DFT results

rVV10 gives WTiSe3Te (P3m1) a unit cell dimension a of 3.462 angstrom, a c of 26.78 angstrom, a crystal density of 7.122 g/cm³ and an average distance from each atom to its closest neighbor of 2.639 angstrom.
DFT-r2SCAN predicts that Ag5TeO5 (C2/m) has a bare intraband plasma frequency ħω_p of 1.86 eV, a lowest principal unscreened plasma frequency of 0.73 eV, a first (lowest) plasmon energy of 1.10 eV, an interband transition threshold of 1.10 eV, a photon-energy span of the clear window above the plasmon of 0.00 eV and an opaque-surface solar absorptance α_sol of 76 %.
DFT-r2SCAN gives Pt6AsS11 (P2/m) a shear modulus of elasticity of 36 GPa and a modulus of elasticity of 91 GPa.
DFT-r2SCAN predicts that La3NiInS7 (P63) has a bulk modulus B of 56 GPa.
DFT-r2SCAN predicts that Hf2Fe (I4/mcm) has a density of states at the Fermi energy including spin-orbit interaction of 0.86 per eV per atom and a binding energy per atom relative to free atoms (SOC included) of 5.56 eV atom⁻¹.
r2SCAN with spin–orbit coupling predicts that hole transport in Zn4InAs3 (R-3m) (remark: The undoped crystal's own electrons and holes change the coefficient by 10 μV/K or more up to 10²¹ per cm³ at 300 K, up to 10²¹ at 600 K and up to 10²¹ at 900 K, and the second set's often at heavier doping and lower temperature too. Those values, of which some even have their sign reversed, hang on the overlap, and on giving electrons and holes the same relaxation time. r2SCAN can close a real gap. HSE06 gives these bands no gap) has a S (900 K, doping 1e+18 cm⁻³) of -17 μV K⁻¹, a S (900 K, doping 1e+19 cm⁻³) of -17 μV K⁻¹, a S (900 K, doping 1e+20 cm⁻³) of -15 μV K⁻¹ and a S (900 K, doping 1e+21 cm⁻³) of 3 μV K⁻¹.
r2SCAN+U shifted to the HSE06 gap predicts that Na2VO(P2O7) (P21/c) has a RI (long-wavelength limit) of 1.65, a high-frequency dielectric constant ε_∞ of 2.74, a refractive index at a wavelength of 589 nm of 1.67, a long-wavelength Δn of 0.073, a refractive-index anisotropy at 589 nm of 0.079 and an Abbe coefficient of 47.
DFT-r2SCAN gives Hf3NiSi3 (C2/m) a Hf 5d PDOS per atom integrated over occupied states of 3.3, a hafnium 5d band centre (filled states only, Fermi level at zero) of -2.64 eV, a Ni 3d PDOS per atom integrated over occupied states of 8.9, a nickel 3d band centre (filled states only, Fermi level at zero) of -2.62 eV, a Si 3p PDOS per atom integrated over occupied states of 3.0 and a silicon 3p band centre (filled states only, Fermi level at zero) of -3.94 eV.
r2SCAN shifted to the HSE06 gap gives RaCu2O2 (I41/amd) a computed absorption onset relative to the band gap of 0.25 eV, a direct optical absorption onset E_onset at 10 μm⁻¹ of 3.76 eV, a direct-transition absorption coefficient α(589 nm) of 0.00 per μm and a maximum theoretical PV efficiency for a 0.5-micrometer-thick absorber (direct absorption only) of 5.6 %.
r2SCAN+rVV10 predicts that the (20-21) surface of SbTe2 (P-3m1) (remark: perhaps lowered by a distortion) has a surface energy γ of 0.3 J m⁻².
DFT-r2SCAN gives TiOsSi (Ima2) a bare intraband plasma frequency ħω_p of 1.98 eV, a lowest principal unscreened plasma frequency of 1.34 eV, a first (lowest) plasmon energy of 22.85 eV, an opaque-surface solar absorptance α_sol of 46 %, a visible light transmission (VLT) through a 10 nm film of 15 % and a hyperbolic window width of 0.00 eV.
DFT-r2SCAN gives Ca2Pt3AlGe4 (P-4m2) a reflectivity at 450 nm of 36 %, a reflectivity at 550 nm of 43 %, a reflectivity at 633 nm of 53 % and a reflectivity at 650 nm of 55 %.
DFT-r2SCAN gives the (11-23) face of LaIr3Si7 (R-3c) (La-terminated, with Si beneath, from the bulk band edges) a surface EA of 2.8 eV.
DFT-HSE06 predicts that N on C's site next to N on C's site in C (Fd-3m) has a (0/+1) CTL above the VBM of 1.23 eV and a (0/+1) CTL below the CBM of 4.07 eV.
r2SCAN+U+rVV10 predicts that Fr2AgMoCl6 (Fm-3m) has a Fr-site V_zz of 0.00 ×10²¹ V/m², an Ag-site V_zz of 0.029 ×10²¹ V/m², an asymmetry parameter of the electric field gradient at Ag of 0.00, a Mo-site V_zz of 0.00 ×10²¹ V/m², a Cl-site V_zz of 13.8 ×10²¹ V/m² and an asymmetry parameter of the electric field gradient at Cl of 0.00.
DFT-PBEsol predicts that Na2LiAg2AuC6 (C2) has an atomic volume of 19 Å³ per atom.